Simulation summary

Compound & Space group & Theory & Remark & B/G ratio & Longitudinal sound velocity [km s⁻¹] & Transverse elastic wave velocity v$_{t}$ [km s⁻¹] & Average elastic wave velocity v$_{m}$ [km s⁻¹] & Θ$_{D}$ [K] & Glass limit of κ$_{lat}$ [W m⁻¹ K⁻¹] \\
\hline
Fe$_{3}$VZr$_{2}$ & R-3m & r²SCAN & metallic, and in good metals electrons carry most of the heat & 1.69 & 5.48 & 3.15 & 3.50 & 419 & 1.1 \\
LiFeGe2O6 & C2/c & r2SCAN+U & - & 1.75 & 5.91 & 3.37 & 3.74 & 502 & 1.4 \\
AgCr$_{2}$O$_{7}$Sc & C2 & r2SCAN+U & - & 2.96 & 5.83 & 2.81 & 3.16 & 396 & 1.1 \\
Ni$_{2}$S$_{5}$Sr$_{2}$Zr & C2/m & r²SCAN & - & 1.89 & 4.87 & 2.72 & 3.02 & 332 & 0.78 \\
CoMoTaTi & F-43m & r²SCAN & metallic, and in good metals electrons carry most of the heat & 2.02 & 5.54 & 3.02 & 3.37 & 408 & 1.1 \\
SrInAs & Pnma & r2SCAN+rVV10 & metallic, and in good metals electrons carry most of the heat & 1.80 & 3.77 & 2.13 & 2.37 & 230 & 0.47 \\
AlAsGa$_{2}$Se$_{3}$ & Cm & r2SCAN+rVV10 & - & 1.61 & 4.26 & 2.48 & 2.75 & 284 & 0.62 \\
Co$_{3}$Hf$_{4}$Ru & I4/mmm & r²SCAN & metallic, and in good metals electrons carry most of the heat & 1.94 & 4.65 & 2.57 & 2.86 & 337 & 0.85 \\